Calculated properties

Crystal	Space group	Method	Remark	Result
SrPbSe$_{2}$	P4/mmm, No. 123	r2SCAN-L	-	cell volume V 120.7 Å³; number of formula units Z 1
SrCdIn	C2/m, No. 12	DFT (PBEsol)	-	volume of the unit cell (Z = 4) 338.1 Å³
CsCuVF$_{6}$	C2/c, No. 15	r2SCAN+U	-	volume of the conventional unit cell (Z = 4) 561.6 Å³
BeZn$_{3}$S$_{3}$Se	R3m, No. 160	r2SCAN meta-GGA	-	volume of the conventional unit cell (hexagonal axes) 454.1 Å³; number of atoms in the cell 24; volume per atom 18.92 Å³
AuSn$_{8}$Sb	C222, No. 21	PET-OMAD-S (machine-learned potential)	-	cell volume V (Z = 2) 531.8 Å³
W2Ni3P	R-3m	r2SCAN meta-GGA	-	cell volume V (hexagonal axes) 212.8 Å³; number of atoms in the cell 18
Zr12In2BiSb	Fm-3	PET-OMAD-S (machine-learned potential)	-	conventional cell volume (64 atoms) 1386 Å³
LaIr$_{2}$Ge$_{2}$	P4/nmm, No. 129	r2SCAN meta-GGA	-	unit cell volume (10 atoms) 187.0 Å³; volume per atom 18.70 Å³
dichlorine hexaoxide	P1, No. 1	r2SCAN+rVV10	-	cell volume (Z = 1) 117.0 Å³
InGaSeS	P6$_{3}$mc, No. 186	rev-vdW-DF2	-	cell volume V 207.1 Å³; number of atoms in the cell 8
BaIrGe	P2$_{1}$3, No. 198	DFT (PBEsol)	-	unit cell volume (Z = 4) 301.1 Å³
LuFeCo$_{2}$	R$\bar{3}$m, No. 166	r2SCAN meta-GGA	-	unit-cell volume (hexagonal axes) 514.1 Å³; number of atoms in the cell 36; volume per atom 14.28 Å³
Y$_{2}$IrPd$_{3}$	R$\bar{3}$m, No. 166	DFT (PBEsol)	-	unit-cell volume (hexagonal axes, Z = 3) 322.8 Å³; volume per atom 17.93 Å³
Al$_{7}$Bi$_{3}$As$_{2}$Sb$_{2}$	R3m, No. 160	r2SCAN meta-GGA	-	unit-cell volume (hexagonal axes) 1201 Å³; number of atoms in the cell 42
Sr$_{3}$Bi$_{2}$Te$_{2}$S$_{4}$	R$\bar{3}$m, No. 166	r2SCAN+rVV10	-	cell volume (hexagonal axes) 972.5 Å³; number of atoms in the cell 33; volume per atom 29.47 Å³
NiAlSb	R$\bar{3}$m, No. 166	r2SCAN+rVV10	-	cell volume V (hexagonal axes) 316.1 Å³; number of formula units Z 6
Cd$_{2}$TeSe	I$\bar{4}$2d, No. 122	r2SCAN meta-GGA	-	cell volume 509.3 Å³; number of formula units Z 4; volume per atom 31.83 Å³
InAlAsSb	Pmm2, No. 25	revPBE+D3(BJ)	-	cell volume 112.1 Å³; number of formula units Z 1
Ca$_{4}$Ta$_{2}$O$_{9}$	P6$_{3}$/m, No. 176	SevenNet-l3i5 (machine-learned potential)	-	unit cell volume (Z = 2) 429.4 Å³
Ge4HfSnO8	P2/m	MACE-MPA-0 (machine-learned potential)	doubtful: it relaxed to a cell whose proportions differ from the given one's by over 8%	cell volume V 218.4 Å³; number of formula units Z 1
Au$_{3}$TaTe$_{4}$	P$\bar{4}$3m, No. 215	PET-OMat-S (machine-learned potential)	-	unit-cell volume 259.3 Å³; number of formula units Z 1
FeCoGa$_{2}$	I4/mmm, No. 139	r2SCAN meta-GGA	-	unit cell volume (Z = 2) 97.36 Å³
MoSTe	P63mc	PBE+D3(BJ)	-	unit cell volume (Z = 2) 121.6 Å³
RbK3In2Br6	C2/m	r2SCAN+rVV10	-	volume of the conventional unit cell 864.5 Å³; number of atoms in the cell 24